rVV10 run on Hf3Ti2S5Se5 (space group Cm), -1% biaxial strain in the (010) plane finished: ΔE vs. the undeformed cell = 1.310 meV per atom, direction-averaged in-plane stress σip (positive for tension) = -0.906 GPa
HISS run on Y2Pt2In3 (space group C2/m) finished: calculated VBM–CBM gap = 0.0 eV